First-principles data

| crystal | symmetry | system | theory | remark | result |
|---|---|---|---|---|---|
| PtRuO4 | I41md, No. 109 | - | DFT-r2SCAN | - | energy above the convex hull 0.0 meV atom⁻¹; E_coh 4.82 eV per atom; calculated density 9.31 g/cc; ΔE_f with SOC -0.946 eV per atom |
| Ir5Al | Cmmm, No. 65 | - | DFT-r2SCAN | - | Fermi-level density of states g(E_F) in the presence of SOC 0.75 per eV per atom; E_coh with spin-orbit coupling 6.19 eV per atom |
| C8H28Cl8N4O2Sn | P-1, No. 2 | - | r²SCAN+rVV10 | - | d_NN(H–O) 0.97 Å; d_NN(N–H) 1.03 Å; d_NN(H–C) 1.09 Å; d_NN(H–Cl) 2.07 Å; d_NN(Sn–Cl) 2.45 Å |
| Co6Ni5Ir | Cmmm, No. 65 | - | DFT-r2SCAN | - | Fermi-level density of states g(E_F) in the presence of SOC 0.77 per eV per atom; E_coh with spin-orbit coupling 4.75 eV per atom |
| HfVO3 | Pnma | - | r²SCAN+U | - | average volume per atom 11.1 Å³/atom |
| Dy5Ni2Sb | I4/mcm, No. 140 | - | DFT-r2SCAN | 4f levels left out | calculated band gap with SOC 0.00 eV |
| Li4BaN2 | I41/amd, No. 141 | - | DFT-r2SCAN | - | energy above the convex hull 0.0 meV atom⁻¹; E_coh 3.05 eV per atom; calculated density 3.10 g/cc |
| CaMg2Hg2 | I4/mmm | on the lattice of CaMg2Au2 | DFT-PBEsol | - | minimum optical phonon frequency ω_min at the Γ point (imaginary modes negative) 58.96 cm-1 |